At the r2SCAN+rVV10 level, Ca2RhP in R3m, No. 160 shows a Ca 3d partial density of states at the Fermi level per eV per Ca atom of 0.34, a Rh 4d partial density of states at the Fermi level per eV per Rh atom of 0.65 and a P 3p partial density of states at the Fermi level per eV per P atom of 0.56.

At the r2SCAN meta-GGA level, V5GaSi2 in I4/mcm, No. 140 shows a V 3d partial density of states at the Fermi level per eV per V atom of 1.07, a Si 3p partial density of states at the Fermi level per eV per Si atom of 0.082, a Ga 4s partial density of states at the Fermi level per eV per Ga atom of 0.008 and a Ga 4p partial density of states at the Fermi level per eV per Ga atom of 0.15.